First-principles data

Calculations on a PbSe(110)/InP(110) heterostructure with r2SCAN+rVV10 with HSE06 band edges yield a valence-band offset (PbSe minus InP) of 0.390 eV. With r2SCAN+rVV10 with HSE06 band edges, we obtain for a Ba2SnO4(001)/Ge2As2Te5(0001) heterostructure a valence-band offset (Ba2SnO4 minus Ge2As2Te5) of -0.86 eV and a conduction-band offset (Ba2SnO4 minus Ge2As2Te5) of 3.11 eV. Calculations on a Cs2TeCl6(110)/PbSe(110) heterostructure with r2SCAN+rVV10 with HSE06 band edges yield a valence-band offset (Cs2TeCl6 minus PbSe) of -2.15 eV. Calculations on a PrNbO4(22-1)/AgCd2GaS4(010) heterostructure with r2SCAN+rVV10 with HSE06 band edges (remark: 4f levels left out) yield a valence-band offset (PrNbO4 minus AgCd2GaS4) of -1.44 eV and a conduction-band offset (PrNbO4 minus AgCd2GaS4) of 1.57 eV. With r2SCAN+rVV10 with HSE06 band edges, we obtain for a K2HgO2(110)/MgF2(101) heterostructure a valence-band offset (K2HgO2 minus MgF2) of 3.40 eV and a conduction-band offset (K2HgO2 minus MgF2) of -2.94 eV. Calculations on Fm-3m KI(100) on P-421m AgYTe2(001) with r2SCAN+rVV10 with HSE06 band edges yield a valence-band offset (KI minus AgYTe2) of -1.67 eV and a conduction-band offset (KI minus AgYTe2) of 1.61 eV. Calculations on a BeO(10-10)/MgH2(110) heterostructure, coincidence cell 3 with r2SCAN+rVV10 with HSE06 band edges yield a valence-band offset (BeO minus MgH2) of -1.95 eV and a conduction-band offset (BeO minus MgH2) of 2.77 eV. With r2SCAN+rVV10 with HSE06 band edges, we obtain for a CdSiAs2(110)/LaSF(001) heterostructure a valence-band offset (CdSiAs2 minus LaSF) of 2.10 eV and a conduction-band offset (CdSiAs2 minus LaSF) of 1.20 eV.